barium bismuth gold telluride (BaBiAuTe3) (space group P21/m, #11) by r2SCAN+rVV10 → C11 40.4 GPa, C12 27.1 GPa, C13 25.8 GPa, C22 74.1 GPa, C23 19.8 GPa, C33 63.0 GPa
yttrium zirconium nitride (Y5Zr3N8) (space group R-3m, #166) by r2SCAN → C11 397 GPa, C12 103 GPa, C13 110 GPa, C33 396 GPa, C44 154 GPa, C14 -8.2 GPa
Sr3Ag2As4 (space group C2/m) by r2SCAN+rVV10 → C11 78.0 GPa, C12 41.3 GPa, C13 26.0 GPa, C22 128 GPa, C23 36.8 GPa, C33 83.7 GPa
Sc3CuZn (space group Cmcm) by r2SCAN → C11 131 GPa, C12 56.5 GPa, C22 116 GPa, C23 57.9 GPa, C33 124 GPa
ZrCu2Ge2 (space group I4/mmm) by r2SCAN → C11 197 GPa, C12 100 GPa, C13 104 GPa, C33 199 GPa, C44 27.6 GPa, C66 59.8 GPa
AgCO2 (disilver oxalate) (space group P21/c, #14) by r2SCAN → C46 -1.1 GPa
Na2Pb2US6 (space group C2/m) by r2SCAN+rVV10 → C11 75.2 GPa, C12 35.7 GPa, C13 15.4 GPa, C22 81.8 GPa, C23 19.3 GPa, C33 35.3 GPa
Fe3Al8 intermetallic (space group C2/c, #15) by r2SCAN → C44 98.2 GPa, C55 77.6 GPa, C66 93.7 GPa, C15 -0.5 GPa, C25 1.5 GPa, C35 0.5 GPa
Ca13Mg2 (space group P-1) by r2SCAN → C11 31.9 GPa, C12 11.3 GPa, C13 12.6 GPa, C22 28.3 GPa, C23 16.4 GPa, C33 29.9 GPa
BaIr2O6 (space group R3) by r2SCAN → C15 -2.5 GPa
strontium calcium titanium oxide (SrCaTi2O6) (space group Cmcm, #63) by r2SCAN → C44 117 GPa, C55 117 GPa, C66 112 GPa
MnSbSe4 (space group P2/m) by r2SCAN+rVV10 → C11 29.5 GPa, C12 18.4 GPa, C13 22.4 GPa, C22 106 GPa, C23 28.6 GPa, C33 113 GPa
Ti4CrGa3 intermetallic (space group I4/mmm, #139) by r2SCAN → C11 240 GPa, C12 53.2 GPa, C13 133 GPa, C33 160 GPa, C44 91.0 GPa, C66 11.9 GPa
Y8CO4N3 (space group R-3m, #166) by r2SCAN → C11 310 GPa, C12 82.3 GPa, C13 89.7 GPa, C33 281 GPa, C44 113 GPa, C14 -7.4 GPa
rubidium scandium vanadium oxide (Rb3ScV2O8) (space group P-3m1, #164) by r2SCAN → C11 144 GPa, C12 43.3 GPa, C13 22.8 GPa, C33 75.8 GPa, C44 16.5 GPa, C14 -8.3 GPa
actinium gold oxide (Ac3AuO6) (space group P2/m, #10) by r2SCAN → C46 -1.6 GPa